We ran r2SCAN on Ni₂PtSi (I4/mcm) and found that its average net Bader charge per Ni atom is 0.00 e, its average net Bader charge per Pt atom is -0.96 e and its average net Bader charge per Si atom is 0.97 e.

When Ca₄Mg₃H₁₄ (P6̄2m) is calculated with r2SCAN, the volume per atom is 11 Å^3/atom.

We ran r2SCAN on V₃Mn₆Zn₂Cd (Cmmm) (remark: doubtful) and found that its DOS within ~0.4 eV of EF is 0.438 states/eV per atom, its spin polarisation of the electronic states near the Fermi level is 0.76 %, its maximum phonon frequency at Γ (simulation cell) is 263.6 cm-1, its largest single-site spin moment (m_max) is 3.631 Bohr magnetons and its energy relative to the composition-weighted average of VMn₂Zn and VMn₂Cd in their P4/mmm forms is 18.46 meV atom⁻¹.

When TiWC₂ (P6₃/mmc) is calculated with r2SCAN, the calculated density is 10.44 g/cc, the energy relative to competing phases is -4 meV atom⁻¹, the cohesive energy is 7.58 eV/atom and the density of states at the Fermi level is 0.11 per eV per atom.

We ran r2SCAN on Y₂RhZn (Amm2) and found that its average QTAIM atomic volume of Y is 17.2 Å^3, its average QTAIM atomic volume of Rh is 30.3 Å^3 and its average QTAIM atomic volume of Zn is 24.3 Å^3.

We ran r2SCAN+U on MnO(SeO₄) (C2/c) (at T = 600 K) and found that its phonon frequency below which 50% of the heat is carried for a grain size of 100 nm is 92 cm-1 and its phonon frequency below which 90% of the heat is carried for a grain size of 100 nm is 587 cm-1.

When the InGaSb₂ (110) surface (Pmc2₁) (film 15.4 angstroms in thickness) is calculated with PBEsol, the conduction band minimum below the vacuum level is 4.0 eV.

When Zr₄CTe₅ (C2/m) is calculated with r2SCAN+rVV10, the elastic tensor component C11 is 104 GPa, the elastic tensor component C12 is 21.0 GPa, the elastic tensor component C13 is 24.6 GPa, the elastic tensor component C22 is 118 GPa, the elastic tensor component C23 is 47.8 GPa and the elastic tensor component C33 is 120 GPa.

When a neutral vanadium antisite on the Pd site (next to 8 Pd, 3 Pt and 1 V) in VPt₂Pd₆ (Fmmm) (27-atom host supercell, chemical potentials taken from the elemental phases) is calculated with PET-OMat-S (machine-learned potential), the defect formation energy is -0.9 eV.

We ran rev-vdW-DF2 on a neutral Se vacancy (site 1 of 2) in TiMoSeTe₃ (P3m1) (36-atom host supercell, chemical potentials taken from the elemental phases) and found that its defect formation energy is 3.1 eV.

When In₈Al₂AsPSb₈ (C222) is calculated with PBEsol, the E_f is -0.1 eV/atom.

When Ca₂PtAl₃ (R3̄m) is calculated with r2SCAN, the plasma energy is 5.13 eV, the RMS Fermi velocity is 7.11 ×10⁵ m/s, the figure of merit ρ0λ is 13.9 ×10⁻¹⁶ Ω m², the plasma frequency along the direction where it is lowest is 4.97 eV, the largest principal plasma frequency is 5.20 eV and the resistivity scaling figure of merit ρλ for the best axis is 13.3 ×10⁻¹⁶ Ω m².